First-principles data

| formula | symmetry | theory | calculated direct gap Eg^dir [eV] |
|---|---|---|---|
| ordered Ga₀.₅Al₀.₅Cl₃ | P312 | HSE06 | 5.27 |
| palladous chloride | Imma | HSE06 | 1.71 |